[a dielectric-dependent hybrid+SOC] β-Al0.25In0.5Ga1.25O3/β-Al0.5Ga1.5O3 on β-Al1.25In0.5Ga0.25O3(−201) (remark: this method failed a lab check: barrier for holes): hole barrier from the first layer into the second = 0.324 eV
[a dielectric-dependent hybrid+SOC] NaTaO3–YScO3 heterointerface, coherently strained to (001)-oriented SrTiO3: hole barrier from the first layer into the second = -0.290 eV, calculated first layer's gap = 4.45 eV, calculated second layer's gap = 6.84 eV
[HSE06+SOC] Mg0.0625Cd0.125Zn0.8125O/ZnO on ZnO(10−10) (remark: this method failed a lab check: barrier for holes): hole barrier from the first layer into the second = 0.029 eV
[a dielectric-dependent hybrid+SOC] Na0.5K0.5NbO3–Ag0.5Na0.5TaO3 heterointerface, coherently strained to (001)-oriented SrTiO3: hole barrier from the first layer into the second = -0.474 eV, calculated first layer's gap = 3.110 eV, calculated second layer's gap = 3.477 eV